* KAsO3 [P212121]: r2SCAN meta-GGA isochoric heat capacity (50 K) 30.0 J/(mol K), isochoric heat capacity (100 K) 55.0 J/(mol K), isochoric heat capacity (200 K) 81.5 J/(mol K), isochoric heat capacity (298 K) 95.5 J/(mol K), isochoric heat capacity (600 K) 114.0 J/(mol K), isochoric heat capacity (1000 K) 120.5 J/(mol K); vs measured: KAsO3 (phase not stated): heat capacity = 25.3 cal/(mol K) (290 to 372 K)
* CaSnIrO<sub>6</sub> [P-31c]: r2SCAN meta-GGA isochoric heat capacity (50 K) 26.1 J/(mol K), isochoric heat capacity (100 K) 68.4 J/(mol K), isochoric heat capacity (200 K) 132.3 J/(mol K), isochoric heat capacity (298 K) 169.2 J/(mol K), isochoric heat capacity (600 K) 207.0 J/(mol K), isochoric heat capacity (1000 K) 217.8 J/(mol K)
* V<sub>2</sub>B<sub>3</sub> [Cmcm]: r2SCAN meta-GGA isochoric heat capacity (50 K) 1.5 J/(mol K), isochoric heat capacity (100 K) 16.0 J/(mol K), isochoric heat capacity (200 K) 51.5 J/(mol K), isochoric heat capacity (298 K) 77.0 J/(mol K), isochoric heat capacity (600 K) 108.0 J/(mol K), isochoric heat capacity (1000 K) 118.0 J/(mol K); vs measured: heat capacity = 83 J/(mol K) (298 K)
* Sr<sub>3</sub>Y(BO<sub>3</sub>)<sub>3</sub> [R-3]: r2SCAN meta-GGA isochoric heat capacity (50 K) 59 J/(mol K), isochoric heat capacity (100 K) 141 J/(mol K), isochoric heat capacity (200 K) 226 J/(mol K), isochoric heat capacity (298 K) 274 J/(mol K), isochoric heat capacity (600 K) 346 J/(mol K), isochoric heat capacity (1000 K) 376 J/(mol K)
* Zn<sub>2</sub>GaV<sub>3</sub>O<sub>8</sub> [R-3]: r2SCAN+U isochoric heat capacity (50 K) 24 J/(mol K), isochoric heat capacity (100 K) 87 J/(mol K), isochoric heat capacity (200 K) 199 J/(mol K), isochoric heat capacity (298 K) 262 J/(mol K), isochoric heat capacity (600 K) 323 J/(mol K), isochoric heat capacity (1000 K) 339 J/(mol K)
* Ho2HfS5 [Pnma]: r2SCAN meta-GGA isochoric heat capacity (50 K) 48.0 J/(mol K), isochoric heat capacity (100 K) 108.8 J/(mol K), isochoric heat capacity (200 K) 164.8 J/(mol K), isochoric heat capacity (298 K) 182.4 J/(mol K), isochoric heat capacity (600 K) 195.2 J/(mol K), isochoric heat capacity (1000 K) 197.6 J/(mol K)
* MgGaAlTe2Se2 [P1]: r2SCAN+rVV10 isochoric heat capacity (50 K) 61.6 J/(mol K), isochoric heat capacity (100 K) 109.9 J/(mol K), isochoric heat capacity (200 K) 149.8 J/(mol K), isochoric heat capacity (298 K) 162.4 J/(mol K), isochoric heat capacity (600 K) 171.5 J/(mol K), isochoric heat capacity (1000 K) 173.6 J/(mol K)
* RbCrO<sub>3</sub>Cl [P2<sub>1</sub>/c]: r2SCAN meta-GGA isochoric heat capacity (50 K) 52.8 J/(mol K), isochoric heat capacity (100 K) 79.2 J/(mol K), isochoric heat capacity (200 K) 105.0 J/(mol K), isochoric heat capacity (298 K) 118.2 J/(mol K), isochoric heat capacity (600 K) 137.4 J/(mol K), isochoric heat capacity (1000 K) 144.6 J/(mol K)
* Er<sub>2</sub>B<sub>2</sub>O<sub>5</sub>Cl<sub>2</sub> [Pbam]: r2SCAN meta-GGA isochoric heat capacity (50 K) 56 J/(mol K), isochoric heat capacity (100 K) 108 J/(mol K), isochoric heat capacity (200 K) 162 J/(mol K), isochoric heat capacity (298 K) 192 J/(mol K), isochoric heat capacity (600 K) 239 J/(mol K), isochoric heat capacity (1000 K) 258 J/(mol K)
* Ba<sub>3</sub>Rh<sub>2</sub>ZrO<sub>9</sub> [P6<sub>3</sub>/mmc]: r2SCAN meta-GGA isochoric heat capacity (50 K) 64 J/(mol K), isochoric heat capacity (100 K) 147 J/(mol K), isochoric heat capacity (200 K) 255 J/(mol K), isochoric heat capacity (298 K) 306 J/(mol K), isochoric heat capacity (600 K) 354 J/(mol K), isochoric heat capacity (1000 K) 366 J/(mol K)
* BaBr<sub>2</sub>F<sub>8</sub> [I-4]: r2SCAN meta-GGA isochoric heat capacity (50 K) 86 J/(mol K), isochoric heat capacity (100 K) 150 J/(mol K), isochoric heat capacity (200 K) 214 J/(mol K), isochoric heat capacity (298 K) 241 J/(mol K), isochoric heat capacity (600 K) 265 J/(mol K), isochoric heat capacity (1000 K) 271 J/(mol K)
* CaNbO<sub>4</sub> [P-1]: r2SCAN meta-GGA isochoric heat capacity (50 K) 15.6 J/(mol K), isochoric heat capacity (100 K) 46.2 J/(mol K), isochoric heat capacity (200 K) 90.0 J/(mol K), isochoric heat capacity (298 K) 112.8 J/(mol K), isochoric heat capacity (600 K) 137.4 J/(mol K), isochoric heat capacity (1000 K) 145.2 J/(mol K)
* RbBiS2 [R-3m]: r2SCAN+rVV10 isochoric heat capacity (50 K) 42.8 J/(mol K), isochoric heat capacity (100 K) 72.8 J/(mol K), isochoric heat capacity (200 K) 91.2 J/(mol K), isochoric heat capacity (298 K) 95.6 J/(mol K), isochoric heat capacity (600 K) 98.8 J/(mol K), isochoric heat capacity (1000 K) 99.2 J/(mol K)
* Ag2ZnSnTe2S2 [Fmm2]: r2SCAN+rVV10 isochoric heat capacity (50 K) 87.2 J/(mol K), isochoric heat capacity (100 K) 140.8 J/(mol K), isochoric heat capacity (200 K) 179.2 J/(mol K), isochoric heat capacity (298 K) 189.6 J/(mol K), isochoric heat capacity (600 K) 196.8 J/(mol K), isochoric heat capacity (1000 K) 198.4 J/(mol K)
* SrAg<sub>2</sub>SnSe<sub>4</sub> [I222]: r2SCAN+rVV10 isochoric heat capacity (50 K) 104.0 J/(mol K), isochoric heat capacity (100 K) 156.8 J/(mol K), isochoric heat capacity (200 K) 185.6 J/(mol K), isochoric heat capacity (298 K) 192.8 J/(mol K), isochoric heat capacity (600 K) 197.6 J/(mol K), isochoric heat capacity (1000 K) 199.2 J/(mol K)
* ZrFeRhAl [F-43m]: r2SCAN meta-GGA isochoric heat capacity (50 K) 13.6 J/(mol K), isochoric heat capacity (100 K) 49.2 J/(mol K), isochoric heat capacity (200 K) 81.6 J/(mol K), isochoric heat capacity (298 K) 90.8 J/(mol K), isochoric heat capacity (600 K) 97.6 J/(mol K), isochoric heat capacity (1000 K) 98.8 J/(mol K)
* Bi2MgPdO6 [P21/c]: r2SCAN meta-GGA isochoric heat capacity (50 K) 38 J/(mol K), isochoric heat capacity (100 K) 88 J/(mol K), isochoric heat capacity (200 K) 164 J/(mol K), isochoric heat capacity (298 K) 201 J/(mol K), isochoric heat capacity (600 K) 235 J/(mol K), isochoric heat capacity (1000 K) 244 J/(mol K)
* Sr<sub>3</sub>YCr<sub>2</sub>O<sub>8</sub> [P1]: r2SCAN+U isochoric heat capacity (50 K) 42 J/(mol K), isochoric heat capacity (100 K) 125 J/(mol K), isochoric heat capacity (200 K) 231 J/(mol K), isochoric heat capacity (298 K) 281 J/(mol K), isochoric heat capacity (600 K) 329 J/(mol K), isochoric heat capacity (1000 K) 342 J/(mol K)
* YAuSe<sub>2</sub> [Pmn2<sub>1</sub>]: r2SCAN+rVV10 isochoric heat capacity (50 K) 47.6 J/(mol K), isochoric heat capacity (100 K) 75.6 J/(mol K), isochoric heat capacity (200 K) 92.4 J/(mol K), isochoric heat capacity (298 K) 96.4 J/(mol K), isochoric heat capacity (600 K) 98.8 J/(mol K), isochoric heat capacity (1000 K) 99.6 J/(mol K)
* Sc<sub>2</sub>TeO<sub>6</sub> [P321]: r2SCAN meta-GGA isochoric heat capacity (50 K) 15.3 J/(mol K), isochoric heat capacity (100 K) 54.9 J/(mol K), isochoric heat capacity (200 K) 124.2 J/(mol K), isochoric heat capacity (298 K) 163.8 J/(mol K), isochoric heat capacity (600 K) 205.2 J/(mol K), isochoric heat capacity (1000 K) 216.9 J/(mol K)
* Na<sub>3</sub>POS<sub>3</sub> [Cmc2<sub>1</sub>]: r2SCAN meta-GGA isochoric heat capacity (50 K) 48.8 J/(mol K), isochoric heat capacity (100 K) 101.6 J/(mol K), isochoric heat capacity (200 K) 149.6 J/(mol K), isochoric heat capacity (298 K) 169.6 J/(mol K), isochoric heat capacity (600 K) 189.6 J/(mol K), isochoric heat capacity (1000 K) 196.0 J/(mol K)
* wurtzite-stannite Cu<sub>2</sub>CdSnS<sub>4</sub>: r2SCAN meta-GGA isochoric heat capacity (50 K) 63.2 J/(mol K), isochoric heat capacity (100 K) 116.8 J/(mol K), isochoric heat capacity (200 K) 167.2 J/(mol K), isochoric heat capacity (298 K) 183.2 J/(mol K), isochoric heat capacity (600 K) 195.2 J/(mol K), isochoric heat capacity (1000 K) 198.4 J/(mol K)
* Er(OH)<sub>3</sub> [P6<sub>3</sub>/m]: r2SCAN meta-GGA isochoric heat capacity (50 K) 14.0 J/(mol K), isochoric heat capacity (100 K) 39.2 J/(mol K), isochoric heat capacity (200 K) 82.6 J/(mol K), isochoric heat capacity (298 K) 107.8 J/(mol K), isochoric heat capacity (600 K) 135.8 J/(mol K), isochoric heat capacity (1000 K) 147.7 J/(mol K)
* ZnSiAs<sub>2</sub> [R3m]: r2SCAN meta-GGA isochoric heat capacity (50 K) 26.0 J/(mol K), isochoric heat capacity (100 K) 54.4 J/(mol K), isochoric heat capacity (200 K) 81.6 J/(mol K), isochoric heat capacity (298 K) 90.4 J/(mol K), isochoric heat capacity (600 K) 97.2 J/(mol K), isochoric heat capacity (1000 K) 98.8 J/(mol K)